First-principles data

- P<sub>2</sub>WO<sub>8</sub>, two-dimensional structure: r²SCAN+rVV10 ionization energy 10.06 eV
- Cu<sub>2</sub>CdSiSe<sub>4</sub> (space group #31), (010) slab: r2SCAN surface ionization energy 5.08 eV
- BiSc<sub>3</sub>S<sub>6</sub> (space group #11), (100) slab, S-terminated, with Sc and S beneath, from the bulk band edges: HSE06 surface ionization energy 6.11 eV
- (100)-oriented orthorhombic BaSrZnP₂ surface (space group Cmc2₁, No. 36), 4.2 Å thin film: HSE06 surface ionization energy 2.80 eV
- BaLa<sub>2</sub>Ta<sub>2</sub>N<sub>6</sub> (space group #139), (001) slab: r2SCAN surface ionization energy 1.04 eV
- Pb<sub>2</sub>Se<sub>5</sub> (space group #1), (100) slab, Se-terminated, with Pb beneath, from the bulk band edges: r²SCAN+rVV10 surface ionization energy 4.46 eV
- BaAg2O2 (space group I41/amd), (100) surface, ending in half a plane of Ag over BaAgO2, from the bulk band edges: HSE06 surface ionization energy 4.67 eV
- Li<sub>2</sub>SnS<sub>3</sub> (space group #15), (13-3) slab, Li<sub>2</sub>SnS<sub>3</sub>-terminated, with Li<sub>2</sub>SnS<sub>3</sub> beneath, from the bulk band edges: HSE06 surface ionization energy 6.42 eV
- sodium lutetium sulfide (space group #166), (10-11) slab, terminated by half a layer of Na, with S beneath, from the bulk band edges: HSE06 surface ionization energy 5.67 eV
- germanium monophosphide, two-dimensional structure, 180°-twisted bilayer, P-on-Ge stacking: HSE06+D3 (remark: doubtful) ionization energy 5.67 eV
- Hf3S4SeTe (space group Cm), sheet, 2 layers: HSE06+D3 surface ionization energy 5.52 eV
- Pd2P3S (space group C2/c), (100) surface: r²SCAN+rVV10 surface ionization energy 5.72 eV
- AlNbO3 (space group P21), (001) surface: r2SCAN surface ionization energy 7.49 eV
- CsVMo2O8, (10-10) film, about 15 Å thick: PBEsol ionization energy 4.27 eV
- BeHgS2 (space group Pmn21), (100) surface, 3.7 Å film: LDA surface ionization energy 6.42 eV
- barium titanium oxide (space group #20), (001) slab, terminated by O (out of BaO<sub>3</sub>), with Ti beneath, from the bulk band edges: HSE06 surface ionization energy 9.13 eV
- CaTlTeI, two-dimensional structure: HISS (remark: doubtful) ionization energy 6.69 eV
- 4H-zinc(II) sulfide (space group #186), (21-30) slab, terminated by half a layer of Zn<sub>2</sub>S<sub>2</sub>, with ZnS beneath, from the bulk band edges: r2SCAN surface ionization energy 6.30 eV [measured: ZnS (phase not stated): surface ionisation energy 7.5 eV]
- C11H18CdO10 (space group P-1), (101) surface, ending in H (out of H3O) over H2O (out of H3O) and O, from the bulk band edges: HSE06 surface ionization energy 6.00 eV
- GaAl3P2Sb2 (space group Cm), (010) surface, 4.1 Å film: HISS surface ionization energy 6.11 eV
- YFBr<sub>2</sub> (space group #194), two-dimensional structure, 2L: HSE06+D3 surface ionization energy 8.35 eV
- BaZnO2 (space group Cmcm), (010) surface, ending in O over Ba, from the bulk band edges: HSE06 surface ionization energy 5.67 eV
- CrAsTe (space group #198), (001) slab, thickness t = 12.5 Å: r2SCAN surface ionization energy 4.98 eV
- Sr<sub>2</sub>MnSi<sub>2</sub>O<sub>7</sub> (space group #113), (110) slab, Sr-terminated, with 2 O beneath, from the bulk band edges: HSE06 surface ionization energy 4.85 eV
- TlYTe4 (space group P4/nbm), (001) surface: r2SCAN surface ionization energy 3.42 eV
- InRhF<sub>6</sub> (space group #12), two-dimensional structure, 1-layer slab: r²SCAN-L surface ionization energy 7.23 eV
- spinel disodium tungstate, (100) slab: r2SCAN surface ionization energy 6.69 eV
- Ba<sub>2</sub>ZnO<sub>2</sub>F<sub>2</sub> (space group #139), (110) slab, terminated by half a layer of O, with Ba<sub>2</sub>ZnF<sub>2</sub> beneath, from the bulk band edges: r2SCAN surface ionization energy 3.85 eV
- BiSb<sub>3</sub>Te<sub>6</sub> (space group #166), (0001) slab, terminated by 4 Te, with BiSb<sub>3</sub> beneath, from the bulk band edges: r²SCAN+rVV10 surface ionization energy 4.77 eV
- ZnSnSbAs (space group #9), (001) slab, terminated by half a layer of SbAs, with ZnSn beneath, from the bulk band edges: r²SCAN+rVV10 surface ionization energy 4.74 eV
- iron gallium fluoride (FeGaF₆) (space group R3̄), (101̄4) surface plane, top layer 2 F, then FeGaF₂, from the bulk band edges: HSE06 surface ionization energy 12.41 eV
- Sc<sub>3</sub>InN<sub>4</sub> (space group #59), (100) slab, thickness t = 8.0 Å: HSE06 surface ionization energy 3.95 eV